Fe2VO5 (P2_1/c) by r2SCAN+U => unit cell volume 392.6 Å³, number of formula units Z 4
Ca3GeSe4 (R-3m) by r2SCAN+rVV10 => unit cell volume (hexagonal axes, Z = 3) 600.0 Å³
Tl2CdZnF6 (Fm-3m) by PBEsol => volume of the conventional unit cell 613.4 Å³, number of formula units Z 4, volume per atom 15.34 Å³
YSc2Al3N6 (Amm2) by PBEsol => unit cell volume 253.3 Å³, number of atoms in the cell 24
La8Ag2Al (C2/m) by r2SCAN => unit cell volume (22 atoms) 704.3 Å³
Ca2Al3As3S2 (Pmn2_1) by r2SCAN => volume of the conventional unit cell (Z = 2) 466.4 Å³, volume per atom 23.32 Å³
Zr3Nb2Ga3 (P6_3/mcm) by PBEsol => unit-cell volume (16 atoms) 293.8 Å³, volume per atom 18.36 Å³
O3-NaRhO2 by r2SCAN => cell volume (hexagonal axes) 128.9 Å³, number of atoms in the cell 12
Sr2AuCu (R3m) by MACE-MPA-0 (machine-learned potential) => unit cell volume (hexagonal axes) 413.6 Å³, number of formula units Z 3
KNa2Ni3O6 (C2/m) by r2SCAN+U => volume of the conventional unit cell (24 atoms) 251.0 Å³, volume per atom 10.46 Å³
K2Pb2CS (P3m1) by PBE => cell volume V 175.5 Å³, number of formula units Z 1, volume per atom 29.25 Å³
ZrFeGa (P-62m) by MACE-MPA-0 (machine-learned potential) => unit cell volume (9 atoms) 142.0 Å³, volume per atom 15.77 Å³
B33 ZrAl by PBE => conventional cell volume 159.1 Å³, number of atoms in the cell 8
FeBiO4 (I4_1/a) by r2SCAN => unit cell volume (Z = 4) 293.4 Å³, volume per atom 12.22 Å³
Ba2Lu2O5 (Ima2) by MACE-MPA-0 (machine-learned potential) => unit-cell volume (Z = 4) 653.1 Å³
KMgBi (P4/nmm) by PBEsol => unit cell volume 197.3 Å³, number of formula units Z 2, volume per atom 32.88 Å³
Sb (Im-3m) by SCAN => volume of the conventional unit cell (2 atoms) 52.35 Å³
Zr2WCr2Mo (C2/m) by r2SCAN => unit-cell volume 200.2 Å³, number of formula units Z 2
TaW4Ti (Cmm2) by EAM (force field) => cell volume V 197.3 Å³, number of atoms in the cell 12
double perovskite Ba2YIrO6 by r2SCAN => conventional cell volume (40 atoms) 583.2 Å³, volume per atom 14.58 Å³
Al2Se2S (Cm) by r2SCAN+D3(BJ) => unit-cell volume (Z = 4) 433.5 Å³, volume per atom 21.67 Å³
Pb4CdS5 (Immm) by r2SCAN => conventional cell volume (Z = 2) 507.9 Å³
ZrTaCoSi2 (I-4m2) by PET-OMat-S (machine-learned potential) => unit cell volume 158.0 Å³, number of formula units Z 2
HgCoO2 (Pna2_1) by PBE+U => unit-cell volume (16 atoms) 239.8 Å³
delta3-MoN by optB88-vdW => volume of the conventional unit cell 162.7 Å³, number of atoms in the cell 16
Sb2Te3 (R-3m) by LDA => conventional cell volume (hexagonal axes) 457.8 Å³, number of atoms in the cell 15
IrPt2CuAl2 (P-4m2) by MACE-MPA-0 (machine-learned potential) => unit cell volume (Z = 1) 104.0 Å³, volume per atom 17.34 Å³
LaRhAs (P6_3/mmc) by r2SCAN => cell volume (Z = 2) 132.2 Å³
SnGe5 (Imm2) by LDA => cell volume 282.7 Å³, number of formula units Z 2
Cd2TaN3 (C2/m) by PBEsol => cell volume (Z = 4) 297.5 Å³
BaInAlSi (Pmn2_1) by r2SCAN => unit cell volume 1756 Å³, number of formula units Z 16
CrAu2Ni (I-4m2) by SevenNet-l3i5 (machine-learned potential) => cell volume V 124.4 Å³, number of atoms in the cell 8, volume per atom 15.56 Å³